Compound & Space group & Functional & Remark & Net magnetic moment [μB per formula unit] \\
\hline
Cr2TaNbO8 & Imm2 & PBE+U & other calculations of this phase find no net moment & 6.0 \\
Nb$_4$VTe$_4$ & Cm, #8 & r²SCAN & - & 0.00 \\
KCu$_{15}$Al$_{16}$Se$_{24}$S$_8$ & P1, #1 & B3LYP & - & 0.00 \\
YCuCoGe$_2$ & I$\bar{4}$m2, #119 & PBEsol & - & 0.60 \\
Ge$_7$Se$_3$ & Amm2, #38 & r2SCAN+rVV10 & - & 0.00 \\
Ba$_4$Fe$_2$O$_7$ & P2$_1$/c, #14 & PBE+U & - & 0.00 \\
BaCuCrSe$_3$ & Cmcm, #63 & r²SCAN & - & 3.0 \\
CaThPa$_2$O$_8$ & P4/mmm, #123 & r²SCAN & - & 0.00 \\
ZrCl$_4$ (zirconium chloride) & Pca2$_1$, #29 & HSE06+D3 & - & 0.00 \\
Ti$_3$MoS$_4$Se$_2$Te$_2$ & Cm, #8 & HSE06+D3(BJ) & another spin order may be lower & 2.00 \\
V$_3$PO$_7$ & R3m, #160 & r2SCAN+D3(BJ)-ATM & - & 6.00 \\
CsMnF$_6$ & R$\bar{3}$m, #166 & mTASK & another spin order may be lower & 2.0 \\
LaY & P4/nmm, #129 & PBE & - & 0.00 \\
CrSb$_2$ (chromium diantimonide) & Pnn2, #34 & r2SCAN+rVV10 & - & 0.00 \\
Cr$_4$Al$_2$SiC & P$\bar{6}$m2, #187 & PBEsol & another spin order may be lower & 1.91 \\
VOF & P212121 & r2SCAN+U & - & 2.00 \\
Zn$_{10}$Ti$_{19}$O$_{48}$ & C2, #5 & HSE06 & - & 0.00 \\
HfCrC$_2$ & P4/mmm, #123 & revTPSS & not the ground state & 1.69 \\
Ba$_2$Sr$_4$Al$_3$Sb$_3$O$_{18}$ & P$\bar{3}$m1, #164 & r²SCAN & - & 0.00 \\
C$_{10}$H$_{12}$MnN$_2$O$_6$ & C2/c, #15 & r2SCAN+rVV10 & - & 0.00 \\
CaLaGaMoO$_6$ & Pc, #7 & r2SCAN+U & the magnetic order is undecided & 2.0 \\
Zn$_3$Mn$_9$O$_{16}$ & P$\bar{4}$m2, #115 & r²SCAN & the magnetic order is undecided & 5.00 \\
Cs$_3$Co$_2$O$_5$ & Cm, #8 & r2SCAN+U & the magnetic order is undecided & 1.0 \\
Ruddlesden-Popper distrontium titanate & I4/mmm, #139 & r2SCANh & - & 0.00 \\